DFT results

orthorhombic Ag$_{2}$CuO$_{2}$ (Immm) was studied in r2SCAN+U, where its volume of the unit cell equals 129.3 Å³, its number of formula units Z equals 2 and its volume per atom equals 12.93 Å³.
Within SevenNet-l3i5 (machine-learned potential), antifluorite Mg$_{2}$Si is found to have a volume of the unit cell of 257.3 Å³ and a number of atoms in the cell of 12.
Sn8Ge (P1) was studied in r2SCAN meta-GGA, where its unit cell volume equals 654.3 Å³, its number of formula units Z equals 2 and its volume per atom equals 36.35 Å³.
Within DFT (PBE), Y2MgFeO6 (P21/c) is found to have a volume of the conventional unit cell (20 atoms) of 220.0 Å³.